Within r2SCAN, Ag3Zn2Ga [P-3m1] is found to have a unit-cell volume of 95.22 Å³ and a number of atoms in the cell of 6.
Cs2AuLuI6 [P4/mmm] was studied in r2SCAN, where its unit-cell volume equals 448.3 Å³ and its number of formula units Z equals 1.
CoCuIn [P6_3/mmc] was studied in PBEsol, where its unit-cell volume equals 83.57 Å³ and its number of formula units Z equals 2.
ZrTi2 [P6/mmm] was studied in EAM (force field), where its unit-cell volume (3 atoms) equals 58.63 Å³.
Within MS0, 2H-GaCuO2 [P63/mmc] is found to have a unit-cell volume (8 atoms) of 87.81 Å³ and a volume per atom of 10.98 Å³.
Hf3CdC [Cmcm] was studied in PBEsol, where its unit-cell volume (Z = 4) equals 353.9 Å³.
In3AlP4 [R3m] was studied in PBE, where its unit-cell volume (hexagonal axes) equals 597.9 Å³ and its number of formula units Z equals 3.
Within PBEsol, ScRu3Be2Al6 [P6/mmm] is found to have a unit-cell volume of 165.8 Å³, a number of formula units Z of 1 and a volume per atom of 13.82 Å³.
Within PBE, LiTa2W2B5 [P-1] is found to have a unit-cell volume (Z = 2) of 211.8 Å³.
Sr4CoO6 [R-3c] was studied in r2SCAN+rVV10, where its unit-cell volume (hexagonal axes) equals 920.7 Å³, its number of formula units Z equals 6 and its volume per atom equals 13.95 Å³.
AgInSiSe4 [I-4] was studied in r2SCAN, where its unit-cell volume (14 atoms) equals 364.8 Å³.
Within BEEF-vdW, CaAg2As2 [P-3m1] is found to have a unit-cell volume of 116.5 Å³ and a number of atoms in the cell of 5.
Mg3HgSe4 [I-42m] was studied in r2SCAN+rVV10, where its unit-cell volume equals 426.6 Å³ and its number of formula units Z equals 2.
Within r2SCANh, CeY2Nb3O12 [C2/c] is found to have a unit-cell volume of 912.2 Å³ and a number of atoms in the cell of 72.
Pt6CuSb [Fm-3m] was studied in HSE06, where its unit-cell volume equals 491.8 Å³ and its number of atoms in the cell equals 32.
Within LDA, CaHgBr2 [R-3m] is found to have a unit-cell volume (hexagonal axes) of 372.5 Å³, a number of formula units Z of 3 and a volume per atom of 31.05 Å³.
Within PBEsol, TcGe2 [I4/mmm] is found to have a unit-cell volume of 87.24 Å³ and a number of formula units Z of 2.
Within r2SCAN, NbSi [Cmcm] is found to have a unit-cell volume of 122.7 Å³ and a number of formula units Z of 4.
Within r2SCAN+rVV10, CaGeSe2 [Pnma] is found to have a unit-cell volume (Z = 4) of 425.3 Å³.
Within r2SCAN+U, TaVO4 [Cmmm] is found to have a unit-cell volume of 133.4 Å³ and a number of formula units Z of 2.
CsFeRuAs2 [I-4m2] was studied in r2SCAN, where its unit-cell volume (10 atoms) equals 233.7 Å³ and its volume per atom equals 23.37 Å³.
NiSnF6 [R-3] was studied in r2SCAN, where its unit-cell volume (hexagonal axes) equals 308.8 Å³, its number of atoms in the cell equals 24 and its volume per atom equals 12.86 Å³.
Within revPBE, chalcopyrite lithium gallium telluride is found to have a unit-cell volume of 510.1 Å³ and a number of atoms in the cell of 16.
RuPtO4 [Cmmm] was studied in MS0, where its unit-cell volume (12 atoms) equals 128.8 Å³.
Within PBEsol, Ga3Al5N7P [P3m1] is found to have a unit-cell volume (Z = 1) of 188.2 Å³.
YHf3N5 [Cmcm] was studied in r2SCAN, where its unit-cell volume equals 452.2 Å³ and its number of atoms in the cell equals 36.
FeCoAl2 [Fm-3m] was studied in LDA, where its unit-cell volume equals 176.8 Å³ and its number of atoms in the cell equals 16.
Within r2SCAN+D4, D024 TiPd3 [P63/mmc] is found to have a unit-cell volume (Z = 4) of 234.6 Å³ and a volume per atom of 14.66 Å³.
Sr3CaPb2Ti2O12 [P-4] was studied in PBEsol, where its unit-cell volume equals 259.0 Å³ and its number of formula units Z equals 1.
HfZr2Zn6 [P6/mmm] was studied in r2SCAN, where its unit-cell volume equals 151.6 Å³ and its number of atoms in the cell equals 9.
nickel pyrovanadate [C2/m] was studied in r2SCAN+rVV10, where its unit-cell volume (Z = 2) equals 253.9 Å³.
Within r2SCAN, Co3Pd2 [I4/mmm] is found to have a unit-cell volume (10 atoms) of 126.8 Å³ and a volume per atom of 12.68 Å³.